First-principles data

compound & space group & system & method & ε$_⊥$ (normal to the (0001) plane) [%] \\
\hline
WMo$_2$Se$_2$Te$_4$ & #156 & (0001) in-plane biaxial strain of -2% & r2SCAN+rVV10 & 0.870 \\